BaPtSn4 (Cmcm) by r2SCAN => energy above hull 92 meV/atom, cohesive energy 3.98 eV/atom, states at Fermi level 0.46 per eV per atom, unenhanced Sommerfeld coefficient 6.60 mJ/(mol K²), density 8.35 g/cm³, formation energy with spin-orbit coupling -0.508 eV/atom
Ce2Ru2Sn (Cmmm) by r2SCAN => energy above hull 64 meV/atom, cohesive energy 5.32 eV/atom, states at Fermi level 0.70 per eV per atom, unenhanced Sommerfeld coefficient 8.20 mJ/(mol K²), density 9.07 g/cm³, formation energy with spin-orbit coupling -0.561 eV/atom
CsHg3F9 (P6/mmm) by r2SCAN => cohesive energy 2.39 eV/atom, states at Fermi level 0.31 per eV per atom, unenhanced Sommerfeld coefficient 9.4 mJ/(mol K²), density 6.00 g/cm³, formation energy with spin-orbit coupling -1.627 eV/atom
CaIr2SiAs (P4/nmm) by r2SCAN => energy above hull 92 meV/atom, cohesive energy 5.59 eV/atom, states at Fermi level 0.46 per eV per atom, unenhanced Sommerfeld coefficient 5.40 mJ/(mol K²), density 10.08 g/cm³, formation energy with spin-orbit coupling -0.804 eV/atom
LuTlS2 (R-3m) by PET-OMAD-S (machine-learned potential) => lowest optical phonon at the zone centre (negative if imaginary) 43.05 cm⁻¹, mean linear thermal expansion coefficient at 300 K 7.821 10⁻⁶/K, thermal expansion coefficient across the c axis at 300 K 6.361 10⁻⁶/K, thermal expansion coefficient along the c axis at 300 K 10.74 10⁻⁶/K, mean Grüneisen parameter at 300 K 0.666, heat capacity at constant pressure at 300 K 96.56 J/(mol K)
Mg2ZnO3 (Cc) by r2SCAN => isochoric heat capacity (50 K) 12.0 J/(mol K), isochoric heat capacity (100 K) 37.8 J/(mol K), isochoric heat capacity (200 K) 84.6 J/(mol K), isochoric heat capacity (298 K) 111.6 J/(mol K), isochoric heat capacity (600 K) 138.0 J/(mol K), isochoric heat capacity (1000 K) 145.2 J/(mol K)
Ca3Ir7B2 (R-3m) by r2SCAN => energy above hull 71 meV/atom, cohesive energy 6.24 eV/atom, states at Fermi level 0.55 per eV per atom, unenhanced Sommerfeld coefficient 15.6 mJ/(mol K²), density 13.14 g/cm³, formation energy with spin-orbit coupling -0.531 eV/atom
Ti3SiO (Cmcm) by r2SCAN => energy above hull 0.0 meV/atom, cohesive energy 5.91 eV/atom, states at Fermi level 0.38 per eV per atom, unenhanced Sommerfeld coefficient 4.50 mJ/(mol K²), density 4.81 g/cm³
Y2Sc6O (I4/mmm) by r2SCAN => energy above hull 112 meV/atom, cohesive energy 4.52 eV/atom, states at Fermi level 1.21 per eV per atom, unenhanced Sommerfeld coefficient 25.74 mJ/(mol K²), density 3.59 g/cm³
NiCu5Zn (Cm) by r2SCAN => energy above hull 40 meV/atom, cohesive energy 3.69 eV/atom, states at Fermi level 0.37 per eV per atom, unenhanced Sommerfeld coefficient 6.02 mJ/(mol K²), density 9.11 g/cm³
Cu2HgSnS4 (Pmn21) by r2SCAN => vibrational entropy (50 K) 47.2 J/(mol K), vibrational entropy (100 K) 111.2 J/(mol K), vibrational entropy (200 K) 212.8 J/(mol K), vibrational entropy (298 K) 283.2 J/(mol K), vibrational entropy (600 K) 416.8 J/(mol K), vibrational entropy (1000 K) 517.6 J/(mol K)
Al5Ge3 (Cmcm) by a learned potential, harmonic, at constant volume, without any electrons' part, on a structure that the potential relaxed and DFT didn't => harmonic heat capacity at 298 K by a learned potential 184.0 J/(mol K)
SrPt4Bi12 (Im-3) by r2SCAN+rVV10 => energy above hull 45 meV/atom, cohesive energy 3.63 eV/atom, states at Fermi level 0.51 per eV per atom, unenhanced Sommerfeld coefficient 20.4 mJ/(mol K²), density 11.45 g/cm³, formation energy with spin-orbit coupling -0.204 eV/atom
amorphous 65.8HfO2–23.5Sc2O3–10.7La2O3 (mol%) by r2SCAN+rVV10 (remark: a learned potential made the glass) => vibrational entropy at 300 K 2.47 k_B per atom, zero-point energy 65.0 meV/atom
Cs2HfS3 (Cmcm) by r2SCAN+rVV10, harmonic, at constant volume => harmonic heat capacity at 298 K by r2SCAN 140.4 J/(mol K)
Ca3CoC4 (C2/m) by r2SCAN => energy above hull 93 meV/atom, cohesive energy 5.32 eV/atom, states at Fermi level 0.23 per eV per atom, unenhanced Sommerfeld coefficient 4.32 mJ/(mol K²), density 3.11 g/cm³